Within r2SCAN+rVV10, Cs2Hg3Cl8 (C2/m) is found to have an electric field gradient (EFG) V$_{zz}$ at cesium nuclei of -2.40 ×10²¹ V/m², an EFG asymmetry (Cs) of 0.57, a magnitude of the Cs quadrupole coupling constant of 0.199 MHz and a highest-frequency Cs NQR line of 0.041 MHz.

Within r2SCAN+U, V$_{2}$MgO$_{4}$ (No. 88) is found to have an electric field gradient (EFG) V$_{zz}$ at magnesium nuclei of -0.061 ×10²¹ V/m², an EFG asymmetry (Mg) of 0.23, a magnitude of the Mg quadrupole coupling constant of 0.292 MHz, a highest-frequency Mg NQR line of 0.087 MHz, an electric field gradient (EFG) V$_{zz}$ at vanadium nuclei of -7.28 ×10²¹ V/m² and an EFG asymmetry (V) of 0.10.

BiAgNaCl$_{6}$ (No. 15) was studied in r2SCAN+rVV10, where its electric field gradient (EFG) V$_{zz}$ at bismuth nuclei equals -6.69 ×10²¹ V/m², its EFG asymmetry (Bi) equals 0.91, its magnitude of the Bi quadrupole coupling constant equals 68.2 MHz and its highest-frequency Bi NQR line equals 10.6 MHz.

Bi$_{2}$Ca$_{6}$NS (No. 225) was studied in r2SCAN+rVV10, where its electric field gradient (EFG) V$_{zz}$ at calcium nuclei equals -6.99 ×10²¹ V/m², its EFG asymmetry (Ca) equals 0.00, its magnitude of the Ca quadrupole coupling constant equals 6.90 MHz, its highest-frequency Ca NQR line equals 1.48 MHz, its electric field gradient (EFG) V$_{zz}$ at bismuth nuclei equals 0.00 ×10²¹ V/m² and its electric field gradient (EFG) V$_{zz}$ at nitrogen nuclei equals 0.00 ×10²¹ V/m².

Within r2SCAN+U, NbNi$_{4}$Cu$_{3}$O$_{12}$ (No. 204) is found to have an electric field gradient (EFG) V$_{zz}$ at copper nuclei of -8.34 ×10²¹ V/m², an EFG asymmetry (Cu) of 0.78, a magnitude of the Cu quadrupole coupling constant of 44.3 MHz, a highest-frequency Cu NQR line of 24.3 MHz, an electric field gradient (EFG) V$_{zz}$ at nickel nuclei of -0.58 ×10²¹ V/m² and an EFG asymmetry (Ni) of 0.00.

Within r2SCAN, CuErO$_{3}$ (No. 57) is found to have an electric field gradient (EFG) V$_{zz}$ at copper nuclei of -9.23 ×10²¹ V/m², an EFG asymmetry (Cu) of 0.05, a magnitude of the Cu quadrupole coupling constant of 49.1 MHz and a highest-frequency Cu NQR line of 24.6 MHz.

Within r2SCAN, Sc2ZrRu2 (Cmmm) is found to have an electric field gradient (EFG) V$_{zz}$ at scandium nuclei of 1.30 ×10²¹ V/m², an EFG asymmetry (Sc) of 0.42, a magnitude of the Sc quadrupole coupling constant of 6.89 MHz, a highest-frequency Sc NQR line of 1.45 MHz, an electric field gradient (EFG) V$_{zz}$ at zirconium nuclei of -2.91 ×10²¹ V/m² and an EFG asymmetry (Zr) of 0.14.

Bi$_{3}$Ag$_{2}$LiS$_{6}$ (No. 12) was studied in r2SCAN, where its electric field gradient (EFG) V$_{zz}$ at lithium nuclei equals -0.026 ×10²¹ V/m², its EFG asymmetry (Li) equals 0.96, its magnitude of the Li quadrupole coupling constant equals 0.025 MHz, its highest-frequency Li NQR line equals 0.014 MHz, its electric field gradient (EFG) V$_{zz}$ at silver nuclei equals 2.57 ×10²¹ V/m² and its EFG asymmetry (Ag) equals 0.28.

Cs2LiAg3F12 (R-3) was studied in r2SCAN, where its electric field gradient (EFG) V$_{zz}$ at cesium nuclei equals 3.40 ×10²¹ V/m², its EFG asymmetry (Cs) equals 0.00, its magnitude of the Cs quadrupole coupling constant equals 0.282 MHz, its highest-frequency Cs NQR line equals 0.060 MHz, its electric field gradient (EFG) V$_{zz}$ at lithium nuclei equals -0.017 ×10²¹ V/m² and its EFG asymmetry (Li) equals 0.00.

MoTa$_{2}$Si$_{2}$ (No. 127) was studied in r2SCAN, where its electric field gradient (EFG) V$_{zz}$ at tantalum nuclei equals -2.58 ×10²¹ V/m², its EFG asymmetry (Ta) equals 0.73, its magnitude of the Ta quadrupole coupling constant equals 198 MHz, its highest-frequency Ta NQR line equals 40.0 MHz, its electric field gradient (EFG) V$_{zz}$ at molybdenum nuclei equals 3.96 ×10²¹ V/m² and its EFG asymmetry (Mo) equals 0.00.

Within r2SCAN+rVV10, C18H16N4O (C2/c) is found to have an electric field gradient (EFG) V$_{zz}$ at oxygen nuclei of -12.2 ×10²¹ V/m², an EFG asymmetry (O) of 0.89, a magnitude of the O quadrupole coupling constant of 7.57 MHz and a highest-frequency O NQR line of 2.04 MHz.

Within r2SCAN+rVV10, NiCoTe4 (C2/m) is found to have an electric field gradient (EFG) V$_{zz}$ at nickel nuclei of 1.21 ×10²¹ V/m², an EFG asymmetry (Ni) of 0.11, a magnitude of the Ni quadrupole coupling constant of 4.75 MHz, a highest-frequency Ni NQR line of 2.38 MHz, an electric field gradient (EFG) V$_{zz}$ at cobalt nuclei of 2.20 ×10²¹ V/m² and an EFG asymmetry (Co) of 0.19.

Within r2SCAN, YF$_{3}$ (yttrium(III) fluoride) (No. 194) is found to have an electric field gradient (EFG) V$_{zz}$ at yttrium nuclei of -3.20 ×10²¹ V/m² and an EFG asymmetry (Y) of 0.00.

Within r2SCAN+rVV10, In$_{2}$CuAsSe$_{2}$ (No. 119) is found to have an electric field gradient (EFG) V$_{zz}$ at copper nuclei of 0.12 ×10²¹ V/m², an EFG asymmetry (Cu) of 0.00, a magnitude of the Cu quadrupole coupling constant of 0.632 MHz, a highest-frequency Cu NQR line of 0.316 MHz, an electric field gradient (EFG) V$_{zz}$ at indium nuclei of 3.74 ×10²¹ V/m² and an EFG asymmetry (In) of 0.82.

GaAgHf (No. 187) was studied in r2SCAN, where its electric field gradient (EFG) V$_{zz}$ at hafnium nuclei equals -26.8 ×10²¹ V/m², its EFG asymmetry (Hf) equals 0.00, its magnitude of the Hf quadrupole coupling constant equals 2183 MHz, its highest-frequency Hf NQR line equals 468 MHz, its electric field gradient (EFG) V$_{zz}$ at silver nuclei equals 8.92 ×10²¹ V/m² and its EFG asymmetry (Ag) equals 0.00.

SnP$_{2}$O$_{7}$ (stannic pyrophosphate) (No. 14) was studied in r2SCAN, where its electric field gradient (EFG) V$_{zz}$ at tin nuclei equals -0.57 ×10²¹ V/m² and its EFG asymmetry (Sn) equals 0.41.

YScSb (P4/nmm) was studied in r2SCAN, where its electric field gradient (EFG) V$_{zz}$ at yttrium nuclei equals -4.76 ×10²¹ V/m², its EFG asymmetry (Y) equals 0.00, its electric field gradient (EFG) V$_{zz}$ at scandium nuclei equals 0.01 ×10²¹ V/m², its electric field gradient (EFG) V$_{zz}$ at antimony nuclei equals 3.03 ×10²¹ V/m², its EFG asymmetry (Sb) equals 0.00 and its magnitude of the Sb quadrupole coupling constant equals 39.8 MHz.

Co$_{7}$Y$_{4}$Si$_{6}$ (No. 229) was studied in r2SCAN, where its electric field gradient (EFG) V$_{zz}$ at yttrium nuclei equals 10.6 ×10²¹ V/m², its EFG asymmetry (Y) equals 0.00, its electric field gradient (EFG) V$_{zz}$ at silicon nuclei equals 2.69 ×10²¹ V/m² and its EFG asymmetry (Si) equals 0.00.

Rh$_{5}$La$_{2}$C$_{3}$ (No. 127) was studied in r2SCAN, where its electric field gradient (EFG) V$_{zz}$ at lanthanum nuclei equals 3.60 ×10²¹ V/m², its EFG asymmetry (La) equals 0.54, its magnitude of the La quadrupole coupling constant equals 17.9 MHz and its highest-frequency La NQR line equals 3.73 MHz.

Ga$_{3}$PtPd$_{2}$Sc$_{3}$ (No. 189) was studied in r2SCAN, where its electric field gradient (EFG) V$_{zz}$ at scandium nuclei equals 0.57 ×10²¹ V/m², its EFG asymmetry (Sc) equals 0.57, its magnitude of the Sc quadrupole coupling constant equals 3.05 MHz, its highest-frequency Sc NQR line equals 0.632 MHz, its electric field gradient (EFG) V$_{zz}$ at palladium nuclei equals 17.3 ×10²¹ V/m² and its EFG asymmetry (Pd) equals 0.00.

Within r2SCAN, Ni$_{4}$MgCa$_{2}$Ge$_{3}$ (No. 115) is found to have an electric field gradient (EFG) V$_{zz}$ at calcium nuclei of 1.10 ×10²¹ V/m², an EFG asymmetry (Ca) of 0.23, a magnitude of the Ca quadrupole coupling constant of 1.09 MHz, a highest-frequency Ca NQR line of 0.232 MHz, an electric field gradient (EFG) V$_{zz}$ at magnesium nuclei of 0.46 ×10²¹ V/m² and an EFG asymmetry (Mg) of 0.00.

CsAsSe$_{2}$ (No. 61) was studied in r2SCAN+rVV10, where its electric field gradient (EFG) V$_{zz}$ at cesium nuclei equals -4.37 ×10²¹ V/m², its EFG asymmetry (Cs) equals 0.39, its magnitude of the Cs quadrupole coupling constant equals 0.363 MHz, its highest-frequency Cs NQR line equals 0.077 MHz, its electric field gradient (EFG) V$_{zz}$ at arsenic nuclei equals -20.0 ×10²¹ V/m² and its EFG asymmetry (As) equals 0.28.

PaLaBa$_{2}$As$_{4}$ (No. 10) was studied in r2SCAN+rVV10, where its electric field gradient (EFG) V$_{zz}$ at lanthanum nuclei equals 4.76 ×10²¹ V/m², its EFG asymmetry (La) equals 0.47, its magnitude of the La quadrupole coupling constant equals 23.7 MHz and its highest-frequency La NQR line equals 4.96 MHz.

Within r2SCAN+rVV10, TlCsHI$_{3}$ (No. 63) is found to have an electric field gradient (EFG) V$_{zz}$ at hydrogen nuclei of 0.38 ×10²¹ V/m², an EFG asymmetry (H) of 0.06, a magnitude of the H quadrupole coupling constant of 0.026 MHz and a highest-frequency H NQR line of 0.020 MHz.